First-principles data

rhombohedral ZrV2CrC4 (zirconium vanadium chromium carbide) [#160]
functional: SevenNet-l3i5 (machine-learned potential)
formation enthalpy: -0.38 eV/atom

orthorhombic intermetallic ScZr2Au3 [#65]
functional: r²SCAN
formation enthalpy: -0.63 eV/atom

rhombohedral KLi2Ag2NBr2 [#166]
functional: r²SCAN+SOC
remark: doubtful: it includes the strain energy of another functional's geometry
formation enthalpy: -0.60 eV/atom

AcAl2 [P6/mmm]
functional: PBEsol
formation enthalpy: -0.37 eV/atom

trigonal La2HgI6 (lanthanum mercury iodide) [#162]
functional: r²SCAN+rVV10
formation enthalpy: -1.44 eV/atom

orthorhombic Sb2S3 (antimony trisulfide) [#43]
functional: HSE06
formation enthalpy: -0.14 eV/atom
experimental value: Sb2S3 (Pnma): formation enthalpy -35.7 kcal/mol (291 K)

orthorhombic Ti2PS10 [#18]
functional: r²SCAN+rVV10
formation enthalpy: -0.77 eV/atom

triclinic AgCu6VMo5O24 [#1]
functional: r²SCAN+U
formation enthalpy: -1.53 eV/atom

Hf2CN [I41/amd]
functional: r²SCAN
formation enthalpy: -1.57 eV/atom

tetragonal TaNbSe (tantalum niobium selenide) [#99]
functional: LDA
remark: doubtful: it includes the strain energy of another functional's geometry
formation enthalpy: -0.52 eV/atom

monoclinic Ca2Mg5Si8O22(OH)2 [#12]
functional: r²SCAN0
formation enthalpy: -3.06 eV/atom
experimental value: formation enthalpy -12303 kJ/mol (tremolite, 298.15 K)

triclinic Na2Cu2Si4O11 [#2]
functional: r²SCAN+U
formation enthalpy: -2.48 eV/atom

Sr4AuAg3 [Pmm2]
functional: PBEsol
remark: doubtful: it relaxed to a cell whose proportions differ from the given one's by over 8%
formation enthalpy: -0.39 eV/atom

tetragonal intermetallic Ir3PtGa4 [#123]
functional: vdW-DF2
formation enthalpy: -0.23 eV/atom

FeTi2Ge2 [P4/mbm]
functional: LDA
remark: doubtful: it includes the strain energy of another functional's geometry
formation enthalpy: -0.59 eV/atom

tetragonal Zn3WN4 (zinc tungsten nitride) [#121]
functional: r²SCAN
formation enthalpy: -0.41 eV/atom

rhombohedral intermetallic AgZn5Ga4 [#166]
functional: r²SCAN
formation enthalpy: 0.06 eV/atom

tetragonal intermetallic Ti7MnAl24 [#123]
functional: r²SCAN
formation enthalpy: -0.40 eV/atom

SrIn1.75Y0.25O4 [#62], randomly mixed alloy
functional: r²SCAN
formation enthalpy: -2.41 eV/atom

monoclinic MoSBr3 [#15]
functional: r²SCAN+U+rVV10
formation enthalpy: -0.57 eV/atom

Sr6Zn2Sn [Immm]
functional: r²SCAN
formation enthalpy: -0.29 eV/atom

trigonal CoIr2Si2 (cobalt iridium silicide) [#164]
functional: MACE-MPA-0 (machine-learned potential)
formation enthalpy: -0.53 eV/atom

trigonal intermetallic Y2Zn6In [#164]
functional: PBEsol
formation enthalpy: -0.32 eV/atom

orthorhombic YAgBi2S5 (yttrium silver bismuth sulfide) [#36]
functional: r²SCAN+rVV10
formation enthalpy: -0.89 eV/atom

orthorhombic K2SrBeI4Br2 [#36]
functional: r²SCAN
formation enthalpy: -1.60 eV/atom

rhombohedral RbKBaSnI6 [#146]
functional: MACE-MPA-0 (machine-learned potential)
formation enthalpy: -1.43 eV/atom

kermesite (antimony oxysulfide)
functional: r²SCAN+rVV10
formation enthalpy: -0.70 eV/atom

Hf3S5 [C2/c]
functional: r²SCAN+rVV10
formation enthalpy: -1.76 eV/atom

monoclinic Sr2SnS4 (strontium tin sulfide) [#11]
functional: r²SCAN
formation enthalpy: -1.59 eV/atom

tetragonal Mg6CdZnO8 (magnesium cadmium zinc oxide) [#123]
functional: r²SCAN
formation enthalpy: -2.51 eV/atom

tetragonal intermetallic MoRh6Sn [#123]
functional: r²SCAN+SOC
formation enthalpy: -0.29 eV/atom

cubic intermetallic HfCoCuSn [#216]
functional: r²SCAN
formation enthalpy: -0.21 eV/atom